First-principles data

Formula & Symmetry & System & Theory & Remark & Result \\
\hline
zirconium dioxide (ZrO$_{2}$) & P2$_{1}$/c & diffusion of the Ge$_\text{Zr}$-V$_\text{Zr}$ complex, monoclinic, -4 charge state & r2SCAN meta-GGA & - & migration energy along [0 0 1] 2.57 eV; energy of the highest-lying transition state in which the impurity atom moves 2.19 eV; (1 0 0) in-plane migration barrier (upper bound) 2.85 eV; upper-bound estimate of the three-dimensional migration energy barrier 3.48 eV \\
silicon carbide (SiC) & F$\bar{4}$3m & migration of the oxygen interstitial, 3C, neutral & HSE06 hybrid DFT & r2SCAN's barrier changed by +0.33 eV from the smaller supercell to the larger, so it may not be converged in the cell's size & 3D migration energy barrier E$_{m}$ 3.14 eV \\